DFT (r2SCAN) gives FeCu3Al6 (P3m1) an average Bader volume of Fe of 25.4 Å^3, an average Bader volume of Cu of 21.5 Å^3 and an average Bader volume of Al of 8.9 Å^3. r2SCAN+rVV10 predicts that KNa2PrCl6 (R3) has an electron effective mass m* of 10.00 mₑ. r2SCAN+rVV10 gives Cr2TaS6 (C2/m) a V_zz at the Cr nucleus of 3.62 ×10²¹ V/m², an EFG asymmetry (Cr) of 0.64, an absolute value of the nuclear quadrupole coupling constant of chromium of 13.1 MHz, a highest Cr NQR frequency of 7.00 MHz, a V_zz at the Ta nucleus of -14.1 ×10²¹ V/m² and an EFG asymmetry (Ta) of 0.59. DFT (r2SCAN) gives Ra3GaN3 (P6_3/m) a net magnetic moment μ of 0.00 μ_B/atom. DFT (r2SCAN) predicts that TiPd12Au3 (P4/mmm) has an average Bader volume of Ti of 9.4 Å^3, an average Bader volume of Pd of 15.4 Å^3 and an average Bader volume of Au of 17.3 Å^3. r2SCAN+rVV10 shifted to the HSE06 gap gives SiP (R3m) a computed absorption onset energy minus bandgap of 1.81 eV, an E_onset (direct absorption, α = 10/μm) of 2.96 eV, a 589 nm absorption coefficient due to k-conserving transitions of 0.00 per μm and a limiting efficiency of a 0.5-micrometre-thick solar cell based on the direct absorption spectrum of 2.0 %. DFT (r2SCAN) predicts that Nb3Mo7 (C2/m) (remark: metallic, and in good metals electrons carry most of the heat) has a B/G of 2.37, a longitudinal speed of sound of 6.26 km s⁻¹, a sound velocity v_T (shear mode) of 3.25 km s⁻¹, an average sound velocity of 3.64 km s⁻¹, a θ_Debye of 428 K and a glass limit of κ_lat of 1.1 W/(m·K). Experimentally, Nb0.3Mo0.7 (alloy, bcc, Im-3m) has a Debye temperature of 442 K (calorimetric). r2SCAN+rVV10 gives a vertical PtSeS/MoxW1−xTe2 (x = 0.25) heterostructure of monolayers a binding energy E_b of 16.1 meV/Å², a d_int of 3.58 angstrom and an interface dipole energy of 0.227 eV. DFT (r2SCAN) gives NaLuPd6O8 (Pm-3) a CIE 1976 lightness of 64, an a* of 11, a CIELAB b* of 0.00 and a C*_ab of 11. r2SCAN+U gives FeAs3O9 (Cc) (at 300 kelvin) a lattice thermal conductivity along the a axis of 2.5 W/(m·K), a lattice thermal conductivity along [010] of 2.3 W/(m·K) and a κ_ph ∥ c of 2.2 W/(m·K). r2SCAN+rVV10 gives glassy Si0.5Se0.3Ge0.2 (remark: a learned potential made the glass; its conductivities tend to be high) a Cahill–Pohl κ_min at 300 K of 0.61 W/(m·K), a Cahill–Pohl κ_min(T → ∞) of 0.65 W/(m·K), a longitudinal sound velocity of 4.51 km s⁻¹ and a transverse sound velocity v_t of 2.61 km s⁻¹. DFT (r2SCAN) predicts that Ag2Te3O8 (P2_1/c) has an E_form of -0.80 eV/atom. r2SCAN+U shifted to the HSE06 gap predicts that MnZr2TaO8 (C2/m) has a n (λ = 589 nm, E at 24° to a) of 2.09, a refractive index n_b at 589 nm of 2.20 and a refractive index (589 nm, 27° from c) of 2.34. r2SCAN+rVV10 predicts that a self-trapped electron in AgGaP2Se6 (P-31c) (remark: no self-trapped carrier was found) has a polaron self-trapping energy of 0.00 eV. DFT (r2SCAN) gives AlTaO4 (Pnc2) (remark: signs depend on the cell's orientation) an ionic Pockels coefficient r33 of 4.40 pm/V, an ionic Pockels coefficient r51 of 2.34 pm/V, an ionic Pockels coefficient r13 of 1.38 pm/V, an ionic Pockels coefficient r42 of 1.33 pm/V and an ionic Pockels coefficient r23 of 0.65 pm/V. DFT (r2SCAN) predicts that Na2CaPuO4 (P2/m) has a shortest Pu–O bond length of 2.17 angstrom, a shortest Ca–O bond length of 2.35 angstrom and a shortest Na–O bond length of 2.42 angstrom.